RbLiCoBr<sub>4</sub> (space group No. 11) was studied in r2SCAN+U+rVV10, where its E<sub>hull</sub> equals 40 meV per atom and its crystal density equals 3.75 g/cc.
RbLaPuBr6 (space group P-31c) was studied in r2SCAN+rVV10, where its E<sub>hull</sub> equals 74 meV per atom, its cohesive energy per atom equals 3.98 eV/atom, its crystal density equals 4.38 g/cc and its formation energy with SOC equals -1.980 eV/atom.
Within r2SCAN+U, Ca<sub>3</sub>Fe<sub>2</sub>W<sub>2</sub>O<sub>12</sub> (space group No. 6) is found to have an E<sub>hull</sub> of 70 meV per atom and a crystal density of 5.79 g/cc.
BaNiB2O5 (space group P1) was studied in r2SCAN+U, where its E<sub>hull</sub> equals 59 meV per atom and its crystal density equals 4.21 g/cc.